TaI2Br2 (Immm), (103) surface by r²SCAN+rVV10 -> surface formation energy 0.2 J/m2
BaSr5O6(10-1) surface (C2/m), BaSr5O6 termination above BaSr5O6 by r²SCAN -> surface formation energy 0.6 J/m2